{"compound": "RaBiPtO6", "space_group": "P312", "method": "r2SCAN shifted to the HSE06 gap", "calculated E_onset − Eg [eV]": 0.15, "direct absorption edge (α = 10 μm⁻¹) [eV]": 1.40, "η_max of an ideal 0.5 μm thick solar cell (direct transitions only) [%]": 28.7}
{"compound": "FrLaMnTe3", "space_group": "Cmcm", "method": "r2SCAN+rVV10", "E_form [eV atom⁻¹]": -1.36}
{"compound": "Ag2HgSnTe2S2", "space_group": "C2", "method": "r2SCAN+rVV10", "volume per atom [A^3/atom]": 28.2}
{"compound": "Ca3TcO6", "space_group": "R-3", "method": "r2SCAN meta-GGA", "main component Vzz of the EFG tensor at Ca [×10²¹ V/m²]": -2.45, "EFG asymmetry parameter η at the Ca site": 0.33, "absolute value of the nuclear quadrupole coupling constant of calcium [MHz]": 2.41, "position of the highest-frequency peak in the calcium NQR spectrum [MHz]": 0.512}
{"compound": "Na3UGe2Se6", "space_group": "C2/m", "method": "r2SCAN+rVV10", "electron occupation of the 6d subshell per uranium atom": 2.7, "electron occupation of the 5f subshell per uranium atom": 2.8, "occupied U 5f band centre relative to the VBM [eV]": -0.97, "electron occupation of the 4s subshell per germanium atom": 1.9, "occupied Ge 4s band centre relative to the VBM [eV]": -6.25, "electron occupation of the 4p subshell per germanium atom": 1.8}
{"compound": "ordered PbSe0.8Te0.2", "space_group": "C2/m", "system": "+1.5% uniaxial strain along [001]", "method": "DFT (PBEsol)", "softest optical mode frequency at q = 0 (negative if unstable) [cm-1]": 36.54}
{"compound": "YNiIr2Si2", "space_group": "Imma", "method": "r2SCAN meta-GGA", "D(EF) [per eV per atom]": 0.31}
{"compound": "Sr3AsN", "space_group": "P21/m", "method": "r2SCAN+rVV10", "E_above_hull [meV per atom]": 130, "cohesive energy of the solid [eV atom⁻¹]": 3.75, "ρ_calc [g cm⁻³]": 3.75}
{"compound": "HgZnS2", "space_group": "Pmn21", "system": "Zn on Hg's site, in the growth that favours it most", "method": "r2SCAN with HSE06 band edges", "E_form (EF at midgap) [eV]": -0.08}
{"compound": "TaAlN2", "space_group": "P3m1", "system": "(11-20) surface, 9.3 Å film", "method": "HSE06 hybrid DFT", "remark": "doubtful: it includes the strain energy of another functional's geometry", "surface energy γ [J m⁻²]": 0.91}
{"compound": "CaMg3In7", "space_group": "Cmcm", "method": "r2SCAN meta-GGA", "shortest Mg–In bond length [Å]": 2.99, "shortest In–In distance [Å]": 3.07, "shortest Ca–In bond length [Å]": 3.29}
{"compound": "Ra4GdMn3O12", "space_group": "R-3m", "method": "r2SCAN+U", "shortest Mn–O bond length [Å]": 1.84, "shortest Gd–O bond length [Å]": 2.25, "shortest Ra–O bond length [Å]": 2.92}
{"compound": "a-C0.56H0.44 (2.476 g/cc)", "method": "r2SCAN+rVV10", "remark": "a learned potential made the glass; the glass is under strong stress", "Cahill-Watson-Pohl minimum thermal conductivity at T = 300 K [W/m·K]": 2.1, "Cahill minimum lattice thermal conductivity κ_min at high temperature [W/m·K]": 5.8, "longitudinal speed of sound [km s⁻¹]": 13.9, "transverse acoustic velocity [km s⁻¹]": 7.94}
{"compound": "Zr2IrPd3Si4", "space_group": "P-4m2", "method": "DFT-LDA", "D(E) averaged from about 0.2 eV below to about 0.2 eV above EF [states/eV per atom]": 0.282}
{"compound": "Ce2Mn3Cu9P7", "space_group": "P-6", "method": "r2SCAN meta-GGA", "ρλ product along the least favorable axis [×10⁻¹⁶ Ω m²]": 263}
{"compound": "Cd2GeSiP4", "space_group": "I-4", "method": "r2SCAN meta-GGA", "volume per atom [A^3/atom]": 21.8}
{"compound": "ordered Hf0.75Zr0.25Si", "space_group": "Pm", "method": "r2SCAN meta-GGA", "calculated band gap in the presence of spin-orbit coupling [eV]": 0.00}
{"compound": "Mg3CoRh2Sn3", "space_group": "P-62m", "method": "r2SCAN+SOC", "Rh orbital moment for magnetization along the c axis [μB]": 0.004, "local orbital moment on Co for spin quantisation along the a axis [μB]": 0.055, "local orbital moment on Rh for spin quantisation along the a axis [μB]": 0.003}
{"compound": "MnFeAl", "space_group": "P4/nmm", "method": "r2SCAN meta-GGA", "maximum on-site magnetic moment [μB]": 3.55, "spontaneous magnetization [T]": 0.00, "magnitude of the spin polarisation P at the Fermi energy [%]": 0.00, "energetic preference for ferromagnetism over the lowest-lying alternative ordering [meV per magnetic atom]": -5}
{"compound": "K2SmMoO4(PO4)", "space_group": "Ibca", "method": "r2SCAN meta-GGA", "shear modulus G [GPa]": 23.4, "modulus of elasticity in tension [GPa]": 61.6, "ν": 0.32, "ρ_calc [g cm⁻³]": 3.76, "bulk modulus [GPa]": 55.1, "universal anisotropy index A^U": 2.4}
{"compound": "ScFe2Ge2", "space_group": "Pbcm", "method": "r2SCAN meta-GGA", "calculated minimum vertical gap between the valence and conduction bands [eV]": 0.25}
{"compound": "Cs2Pa2USe6", "space_group": "C2/m", "method": "r2SCAN+rVV10", "main component Vzz of the EFG tensor at Cs [×10²¹ V/m²]": -10.8, "EFG asymmetry parameter η at the Cs site": 0.01, "absolute value of the nuclear quadrupole coupling constant of cesium [MHz]": 0.894, "position of the highest-frequency peak in the cesium NQR spectrum [MHz]": 0.192}
{"compound": "K2Li2PtO4", "space_group": "C2/m", "system": "+1% uniaxial strain along [001], other dimensions held", "method": "MGGAC", "calculated energy gap [eV]": 2.19}
{"compound": "Pb(110)/1L InSe junction", "method": "r2SCAN+rVV10", "unrelaxed separation energy per unit area [J m⁻²]": 0.357, "interfacial spacing [Å]": 2.982, "contact work function [eV]": 3.760, "vacuum-level shift ΔE_vac upon sheet adsorption [eV]": 0.472}
{"compound": "4H-SiC covered by P0.6Mg0.4O1.63N0.18", "method": "r2SCAN with hybrid band edges", "remark": "a learned potential made the glass; this method failed a lab check: barrier for electrons", "conduction band offset (barrier for electrons) [eV]": 3.531}
{"compound": "ordered In0.75Al0.25Sb0.5As0.5", "space_group": "Amm2", "method": "MS-PBEl", "volume per atom [A^3/atom]": 30.7}
{"compound": "LaFeCoAs2", "space_group": "I-4m2", "method": "r2SCAN meta-GGA", "maximum sphere-projected spin moment [μB]": 2.46}
{"compound": "Co3PtCu4", "space_group": "P2/m", "system": "-1.6% biaxial strain in the (001) plane", "method": "EAM (force field)", "energy relative to the unstrained structure [meV per atom]": 2.694, "direction-averaged in-plane stress σip (positive for tension) [GPa]": -2.411}
{"compound": "V2ZnN", "space_group": "P63/mmc", "method": "r2SCAN meta-GGA", "B0 [GPa]": 170}
{"compound": "La6FeSn2", "space_group": "P-62m", "method": "r2SCAN meta-GGA", "ρλ product along the least favorable axis [×10⁻¹⁶ Ω m²]": 77.3}
{"compound": "BeNaAgSiSe4", "space_group": "I-4", "system": "-2.4% uniaxial strain along [110]", "method": "r2SCAN meta-GGA", "volume per atom [A^3/atom]": 22.9}
{"compound": "stannite-type Cu2ZnSnSe4", "system": "Al incorporated on the Sn sublattice (Al_Sn), in the growth that favours it most", "method": "r2SCAN with HSE06 band edges", "E_form (EF at midgap) [eV]": 0.39}